Simulation summary

compound & space group & theory & remark & result \\
\hline
monoclinic Ga$_{2}$AlAs$_{3}$ & Pm & PET-OMat-S (machine-learned potential) & - & conventional cell volume (12 atoms) 284.7 Å³; volume per atom 23.72 Å³ \\
LiMnRhO4 & Imma & r2SCAN meta-GGA & - & unit cell volume 286.7 Å³; number of formula units Z 4; volume per atom 10.24 Å³ \\
tetragonal YScAu & I4mm & HSEsol & - & volume of the unit cell (Z = 2) 143.4 Å³; volume per atom 23.91 Å³ \\
CaCoMnGe2 & I-4m2 & r2SCAN meta-GGA & doubtful & cell volume (10 atoms) 173.3 Å³ \\
orthorhombic ZnO (zinc oxide) & Cmc2$_{1}$ & PET-OMAD-S (machine-learned potential) & - & volume of the unit cell (8 atoms) 94.48 Å³; volume per atom 11.81 Å³ \\
baddeleyite-type titanium dioxide & - & SevenNet-0 (machine-learned potential) & - & cell volume V (Z = 4) 119.1 Å³; volume per atom 9.922 Å³ \\
SrAl4SnO2(BO3)4 & P-1 & r2SCAN meta-GGA & - & volume of the conventional unit cell 588.5 Å³; number of formula units Z 2; volume per atom 12.26 Å³ \\
ScZnAsO & P4/nmm & DFT (PBEsol) & - & unit cell volume 121.0 Å³; number of formula units Z 2 \\
V3Cr & P4/mmm & SevenNet-l3i5 (machine-learned potential) & - & cell volume V (4 atoms) 51.41 Å³ \\
orthorhombic Rb$_{2}$PtS$_{2}$ & Immm & PET-MAD-S 1.6 (machine-learned potential) & - & unit cell volume 264.6 Å³; number of atoms in the cell 10; volume per atom 26.46 Å³ \\
ScNbO4 & C2/c & r2SCAN meta-GGA & - & unit cell volume (24 atoms) 263.2 Å³ \\
orthorhombic In$_{2}$AsPS$_{6}$ & Imm2 & PET-OMAD-S (machine-learned potential) & - & conventional cell volume (Z = 2) 465.5 Å³ \\
orthorhombic Zr$_{2}$BN & Cmcm & PET-OMat-S (machine-learned potential) & - & unit cell volume (Z = 4) 207.0 Å³ \\
tetragonal CuFeCrO$_{4}$ & P4$_{1}$22 & r2SCAN+U & - & volume of the conventional unit cell 290.4 Å³; number of formula units Z 4 \\
monoclinic PI$_{4}$Cl$_{3}$ & P2$_{1}$/m & r2SCAN+D4 & - & unit-cell volume (16 atoms) 646.1 Å³ \\
Sc6TaO12 & R-3 & SevenNet-l3i5 (machine-learned potential) & - & volume of the conventional unit cell (hexagonal axes) 667.5 Å³; number of formula units Z 3 \\
trigonal Hf$_{4}$Se$_{3}$S$_{5}$ & P3m1 & PBE+D3(BJ) & - & cell volume 271.1 Å³; number of formula units Z 1 \\
tetragonal Au$_{3}$InBi$_{2}$ & I4/mmm & HSE12s & - & volume of the unit cell (12 atoms) 300.1 Å³ \\
Ba3InN & Pm-3m & r2SCAN meta-GGA & - & unit cell volume 175.5 Å³; number of formula units Z 1; volume per atom 35.09 Å³ \\
monoclinic Sn$_{2}$SbO$_{6}$ & Cc & r2SCAN+rVV10 & - & cell volume V 884.9 Å³; number of atoms in the cell 72 \\
monoclinic ordered HfS$_{1.25}$Te$_{0.75}$ & Cm & PET-OMat-S (machine-learned potential) & - & cell volume V 633.5 Å³; number of atoms in the cell 24 \\
tetragonal KCuMnTe$_{2}$ & I$\bar{4}$m2 & r2SCAN meta-GGA & - & volume of the conventional unit cell (10 atoms) 277.1 Å³ \\
rhombohedral SrNiCu$_{2}$ & R3m & N12 & - & unit-cell volume (hexagonal axes) 225.7 Å³; number of atoms in the cell 12; volume per atom 18.81 Å³ \\
orthorhombic Lu$_{3}$NbO$_{7}$ & Cmmm & MACE-MPA-0+D3(BJ) (machine-learned potential) & - & volume of the unit cell (Z = 2) 282.6 Å³; volume per atom 12.85 Å³ \\